In experiments on CdAs2 (I4122), the hole mobility is 100 cm²/(V s) (300 K). When CdAs2 (space group Aea2) (temperature: 300, bands: hse06, carriers: holes, doping: 19) is calculated with AMSET without the carriers' screening of phonons (r2SCAN's bands fitted to HSE06's, with spin-orbit coupling), the hole mobility at room temperature (AMSET) is 66 cm²/(V s), the μh (AMSET, 300 K, second-best axis) is 65 cm²/(V s), the fraction of hole scattering due to polar phonons in the pure crystal at room temperature is 96 %, the hole POP scattering rate at room temperature (undoped crystal) is 31.9 per ps, the μh (p = 10¹⁹ cm⁻³, 300 K, AMSET) is 36 cm²/(V s) and the AMSET electrical conductivity at room temperature for a hole concentration of 10¹⁹ cm⁻³ is 58 S/cm.